Calculated properties

Within r²SCAN, palladium gold antimonide (Pd₈AuSb₂) in Cm is found to have an energy above the ground-state hull of 53 meV per atom, an E_coh of 4.04 eV atom⁻¹, a density of states at the Fermi level of 0.45 per eV per atom, a band-structure Sommerfeld coefficient γ_band of 11.6 mJ/(mol K²), a calculated density of 11.61 g/cm^3 and a formation energy with SOC of -0.281 eV atom⁻¹. Within r²SCAN, Au₃GeSb₂ in I4/mmm is found to have an energy above the ground-state hull of 92 meV per atom, an E_coh of 3.15 eV atom⁻¹, a density of states at the Fermi level of 0.44 per eV per atom, a band-structure Sommerfeld coefficient γ_band of 6.24 mJ/(mol K²), a calculated density of 11.31 g/cm^3 and a formation energy with SOC of 0.053 eV atom⁻¹.